First-principles data

We ran r²SCAN on Na6IrO6 (R-3) and found that its stiffness coefficient c11 is 115 GPa, its stiffness coefficient c12 is 30.0 GPa, its stiffness coefficient c13 is 34.6 GPa, its stiffness coefficient c33 is 47.8 GPa, its stiffness coefficient c44 is 46.0 GPa and its stiffness coefficient c14 is 8.4 GPa. We ran r²SCAN on Zn2Ni3Si (R-3m) and found that its lowest zone-centre optic mode frequency (negative when imaginary) is 46.90 1/cm.